Computed values

1. CCaSc₂Tl (P4/mmm, No. 123): r2SCAN magnetic moment per atom 0.0 μB per atom
2. silver(I) metaphosphate (AgPO₃) (P2₁/c, No. 14): r²SCAN, of the electrons alone, at long wavelengths index of refraction 1.779, birefringence magnitude 0.015
3. AsCuTi (P6₃/mmc, No. 194): PBE calculated energy gap 0.0 eV
4. AlBe₂Rh₃ (P-3m1, No. 164): PET-OMAD-S (machine-learned potential) B0 198 GPa
5. In₃P₃S₄Sn₄ (R3m, No. 160): r²SCAN, of the electrons alone, at long wavelengths birefringence magnitude 0.454, index of refraction 4.077
6. beryllium tetrafluoroborate (Be(BF₄)₂) (C2, No. 5), gap: HSE06: the Bethe-Salpeter equation (on r²SCAN's bands) BSE binding energy of the lowest singlet exciton 2.185 eV, splitting between the lowest singlet and the lowest bright exciton 586 meV, splitting between the lowest singlet and the first non-dark singlet 53 meV, total oscillator strength density of the lowest-lying bright exciton 0.92 per nm³, lowest bright exciton oscillator strength for optimally polarised light 2.8 per nm³, exciton singlet–triplet splitting 134.0 meV
7. Li₂LuNO (P3m1, No. 156): r2SCAN magnetic moment per atom 0.0 μB per atom
8. gamma-TiH (P42/mmc), at 2.5 GPa: PBEsol average DOS within approximately ±0.2 eV of the Fermi level 0.555 states/eV per atom, mean Fermi speed 2.598 10⁵ m/s
9. Cs₂CuF₆Pd (I4/mmm, No. 139): r²SCAN+rVV10 magnetic moment per atom 0.0 μB per atom
10. sodium trifluoromanganate (NaMnF₃) (P1, No. 1): r2SCAN calculated smallest direct band-gap energy Eg,dir 2.46 eV
11. As₂Li₂Mg₃Te (P4/mmm, No. 123), same cell size and shape as Li₂Mg₃As₂Se: PBEsol average DOS within approximately ±0.2 eV of the Fermi level 0.263 states/eV per atom
12. C40 chromium disilicide, -1.2% strain applied along the [0001] axis: LDA average electron effective mass 0.79 m0; vs observed: unstrained CrSi2 (C40, P6222): electron mass = 12 m_e (density-of-states)